Task: estimate the r²SCAN result for AuAg2SnBi intermetallic (space group P3m1).
Answer: power reflection coefficient at 589 nm 80.45 %, real part of the complex refractive index at 589 nm 1.661, k (589 nm) 5.187, real part of the complex refractive index at 193 nm 0.797 and k (193 nm) 1.674

Task: estimate the r²SCAN result for NbCo4Ti5 intermetallic (space group P4/mmm).
Answer: power reflection coefficient at 589 nm 49.84 %, k (589 nm) 2.680 and real part of the complex refractive index at 193 nm 0.839

Q: What does r²SCAN give for the neutral point defect Ta_Mo in TaMoCN (space group P-3m1) (cell size N_atoms = 32)?
A: The power reflection coefficient at 589 nm is 54.96 %, the real part of the complex refractive index at 589 nm is 3.540, the k (589 nm) is 3.290, the real part of the complex refractive index at 193 nm is 2.067 and the k (193 nm) is 1.886.

Q: What does PBEsol give for the yttrium ruthenium oxide Y6RuO12 (space group R-3)?
A: The power reflection coefficient at 589 nm is 24.68 %, the real part of the complex refractive index at 589 nm is 2.153, the k (589 nm) is 1.222, the real part of the complex refractive index at 193 nm is 2.427 and the k (193 nm) is 0.853.

Q: What does PBEsol give for Sr2MnZnO2S2 (space group P3m1)?
A: The power reflection coefficient at 589 nm is 18.13 %, the real part of the complex refractive index at 589 nm is 2.479, the k (589 nm) is 0.086, the real part of the complex refractive index at 193 nm is 2.236 and the k (193 nm) is 1.415.

Task: estimate the mBEEF result for the lead tin oxide PbSnO2 (space group Pmmn).
Answer: power reflection coefficient at 589 nm 19.70 %, real part of the complex refractive index at 589 nm 2.444, k (589 nm) 0.560, real part of the complex refractive index at 193 nm 1.700 and k (193 nm) 1.398

Task: estimate the PBEsol result for Ni5Al6 intermetallic (space group Immm).
Answer: power reflection coefficient at 589 nm 42.05 %, real part of the complex refractive index at 589 nm 2.595, k (589 nm) 2.234, real part of the complex refractive index at 193 nm 1.416 and k (193 nm) 2.436

Task: estimate the TM result for Mg4TiAg5 intermetallic (space group P4/mmm).
Answer: power reflection coefficient at 589 nm 64.91 %, real part of the complex refractive index at 589 nm 2.180, k (589 nm) 3.839, real part of the complex refractive index at 193 nm 0.878 and k (193 nm) 1.508

Task: estimate the PBEsol result for V2Ni7 intermetallic (space group C2/m) (remark: doubtful: it relaxed to a cell whose proportions differ from the given one's by over 8%).
Answer: power reflection coefficient at 589 nm 68.11 %, real part of the complex refractive index at 589 nm 3.326, k (589 nm) 4.796, real part of the complex refractive index at 193 nm 1.146 and k (193 nm) 1.982

Task: estimate the PBEsol result for Sn6S2PoTe3 (space group C2/m) (+2.25% uniaxial strain along [010]).
Answer: power reflection coefficient at 589 nm 72.29 %, k (589 nm) 5.538, real part of the complex refractive index at 193 nm 1.266 and k (193 nm) 1.937

Task: estimate the r²SCAN result for Ir2Al3 intermetallic (space group I4/mmm).
Answer: power reflection coefficient at 589 nm 37.70 %, real part of the complex refractive index at 589 nm 3.347, k (589 nm) 1.610, real part of the complex refractive index at 193 nm 2.271 and k (193 nm) 2.338

Task: estimate the PBEsol result for Nb5Mo3 (space group P4/mmm) (at 10 GPa).
Answer: power reflection coefficient at 589 nm 59.09 %, real part of the complex refractive index at 589 nm 3.263, k (589 nm) 3.706, real part of the complex refractive index at 193 nm 1.000 and k (193 nm) 2.924